Calculated properties

tungsten chromium ruthenium nitride (W2CrRuN4) in P3m1 by PBEsol+DMFT → Sommerfeld coefficient 17.040 mJ/(mol K²)
yttrium nickel antimonide (YNi2Sb2) in P4/nmm, (100) slab, thickness t = 4.4 Å by PBEsol+DMFT → Sommerfeld coefficient 6.315 mJ/(mol K²)